Simulation summary

intermetallic Hf2Pd2AlBi in I-42d, No. 122
functional: HSE06 + spin-orbit coupling
a-axis electrical conductivity per relaxation time σ/τ of the undoped material at room temperature: 7.1e-05 ×10¹⁸ per Ω m s
a-axis electrical conductivity per relaxation time σ/τ of the undoped material at 600 K: 0.045 ×10¹⁸ per Ω m s
a-axis electrical conductivity per relaxation time σ/τ of the undoped material at 900 K: 0.51 ×10¹⁸ per Ω m s
undoped electrical conductivity over relaxation time along the c axis at room temperature: 3.6e-05 ×10¹⁸ per Ω m s
undoped electrical conductivity over relaxation time along the c axis at 600 K: 0.029 ×10¹⁸ per Ω m s
undoped electrical conductivity over relaxation time along the c axis at 900 K: 0.37 ×10¹⁸ per Ω m s